Calculated properties

PBEsol gives the (111) surface of Pt5AgSi (space group P4/mmm) a surface energy of 1.72 J/m². r2SCAN+rVV10 predicts that the (10-10) surface of NiAs-type VTe has a surface energy of 1.04 J/m². r2SCAN+rVV10 predicts that the (1 0 0) surface of SnS₂ (space group I-42d) has a surface energy of 0.33 J/m². r2SCAN predicts that the (0001) surface of AlTaTi₂C₂ (space group P6₃/mmc) has a surface energy of 2.19 J/m². r2SCAN gives the (1 0 -1) surface of MoGeAs (space group C2/m) a surface energy of 1.21 J/m². r2SCAN gives the (110) surface of IrRhZnAl (space group F-43m) (8.4 Å film) a surface energy of 2.23 J/m². r2SCAN+U gives the (1 1 1) surface of FeLiRb₂F₆ (space group Fm-3m) a surface energy of 0.36 J/m². r2SCAN gives the (3 1 1) surface of Co₈B (space group Fm-3m) a surface energy of 2.18 J/m².